| Crystal | Space group | Functional | Result |
|---|---|---|---|
| NaLiSn4O6 | P-3m1 | DFT-PBE | unit cell volume 191.5 Å³; number of formula units Z 1 |
| TaDyN₂ | No. 194 | DFT-r2SCAN | unit cell volume (8 atoms) 96.32 Å³ |
| C₆H₆N₂O₂Te | No. 2 | PET-OMat-S+D3(BJ) (machine-learned potential) | unit cell volume (Z = 2) 391.1 Å³ |
| Li₂LaNaCl₆ | No. 146 | DFT-HSE06 | cell volume (hexagonal axes, Z = 3) 733.6 Å³; volume per atom 24.45 Å³ |
| Pt₂Si₃ | No. 194 | DFT-r2SCAN | volume of the unit cell (Z = 2) 159.0 Å³ |
| HfZrPb₂O₆ | No. 25 | DFT-r2SCAN | volume of the conventional unit cell 143.9 Å³; number of formula units Z 1 |
| Zn₂Pd₃Mn | No. 123 | DFT-r2SCAN | volume of the unit cell (6 atoms) 85.20 Å³ |
| Rh₄MnCr₃ | No. 139 | DFT-r2SCAN | unit cell volume 218.1 Å³; number of atoms in the cell 16; volume per atom 13.63 Å³ |
| Mn₂Li₁₀O₇ | No. 119 | DFT-r2SCAN | volume of the unit cell (Z = 2) 341.2 Å³ |
| wolframite-type VInO₄ | - | DFT-r2SCAN | unit cell volume 131.8 Å³; number of formula units Z 2 |
| Sn₃SrSe₄ | No. 221 | DFT-r2SCAN | unit-cell volume 226.0 Å³; number of formula units Z 1 |
| InP₂N₃ | No. 191 | rev-vdW-DF2 | cell volume V 78.85 Å³; number of formula units Z 1 |
| Mo₈VNb₂ | No. 1 | DFT-r2SCAN | unit cell volume (11 atoms) 173.7 Å³; volume per atom 15.79 Å³ |
| CuRhMo₃Ti₃ | No. 146 | PET-MAD-S 1.6 (machine-learned potential) | unit cell volume (hexagonal axes) 358.4 Å³; number of atoms in the cell 24 |
| Sn₄AgPt₃Ba₂ | No. 115 | AM05 | unit-cell volume (Z = 1) 240.4 Å³; volume per atom 24.04 Å³ |
| Ga₂Se₂Te | No. 109 | DFT (LDA) | unit cell volume (20 atoms) 549.5 Å³; volume per atom 27.48 Å³ |